[MACE-MPA-0 (machine-learned potential)] CuBiTe3 in No. 36: unit cell volume = 658.5 Å³, number of atoms in the cell = 20
[r2SCAN+D3(BJ)] HfTiNb2Se8 in No. 12: cell volume = 542.5 Å³, number of formula units Z = 2
[DFT (PBEsol)] LiAgGa2Te4 in No. 82: cell volume V (Z = 2) = 471.7 Å³
[r2SCAN+D4] sodium bismuthide (Na3Bi) in No. 165: unit cell volume = 730.8 Å³, number of formula units Z = 6
[r2SCAN+rVV10] Ba3Ge4Te in No. 140: volume of the conventional unit cell = 1060 Å³, number of atoms in the cell = 32
[vdW-DF-cx] Ba4Te2I3 in No. 164: unit-cell volume = 397.8 Å³, number of formula units Z = 1
[DFT (r2SCAN)] wurtzite ZnO in P63mc: cell volume V = 47.53 Å³, number of formula units Z = 2
[HISS+SOC] CaB2SnO6 in R-3c: unit cell volume (hexagonal axes) = 657.8 Å³, number of atoms in the cell = 60, volume per atom = 10.96 Å³
[rev-vdW-DF2] Ca10Ge16B6O51 in No. 32: cell volume V (Z = 2) = 1906 Å³
[PW91] CsRbCd2F6 in No. 225: unit cell volume = 739.1 Å³, number of formula units Z = 4
[MACE-MPA-0 (machine-learned potential)] Ga3Al2PAs4 in R3m: unit-cell volume (hexagonal axes) = 689.6 Å³, number of atoms in the cell = 30, volume per atom = 22.99 Å³
[mBEEF] Sc3Ni2Ag in P4/mmm: volume of the unit cell = 102.7 Å³, number of atoms in the cell = 6
[DFT (PBE)] Ta3Ga in No. 223: cell volume V = 140.0 Å³, number of atoms in the cell = 8
[r2SCANh] In12Ga11Si2P23 in No. 156: cell volume V = 1098 Å³, number of formula units Z = 1
[r2SCAN+D4] YCl2 in R3m: unit cell volume (hexagonal axes, 9 atoms) = 233.0 Å³
[DFT (PBEsol)] zirconium diselenide (ZrSe2) in No. 137: unit cell volume = 139.7 Å³, number of formula units Z = 2, volume per atom = 23.28 Å³